DFT results

We ran PET-OMAD-S (machine-learned potential) on Hg substituting for Cd (3-fold site) in NaCd4As3 (R-3m) (1 in 16) and found that its substitution energy is 0.25 eV.
We ran r2SCAN on a Bi atom occupying an As lattice site (site 1 of 2) in Ca8As5Se (I-4) (site fraction 1/10) and found that its substitution energy is 1.00 eV.